DFT results

WNi₄Ir (space group F-43m) / r2SCAN meta-GGA / density of states at the Fermi level with spin-orbit coupling 0.81 per eV per atom / SOC-corrected cohesive energy 5.45 eV/atom